| Crystal | Space group | Theory | Bulk modulus K [GPa] |
|---|---|---|---|
| InNiBi$_2$O$_6$ | #7 | r²SCAN+U | 135 |
| vanadium(II) phosphate | #12 | r²SCAN+U | 154 |
| Mo$_4$TaHf | #65 | r2SCAN | 223 |
| CaLaGaMoO6 | Pc | r²SCAN+U | 184 |
| NaHoSe2 | R-3m | r2SCAN | 43 |
| Rh$_4$NiCr$_3$ | #139 | r2SCAN | 195 |
| AlDy | #57 | r2SCAN | 69 |
| TaZr$_3$C$_4$ | #221 | r2SCAN | 257 |
| ScZn2Sn2 | Cmcm | r2SCAN | 76 |
| Co$_5$Se$_8$ | #216 | r2SCAN | 70 |
| X2-scandium oxyorthosilicate | - | r²SCAN+rVV10 | 121 |
| yttrium fluoroselenide | #187 | r2SCAN | 100 |
| CrMoF5 | P21/c | r²SCAN+U | 38 |
| In$_6$Cu$_4$Y | #121 | r2SCAN | 79 |
| TaV2Rh | Ama2 | r2SCAN | 232 |
| WTiTa$_2$C$_3$ | #160 | PBEsol | 292 |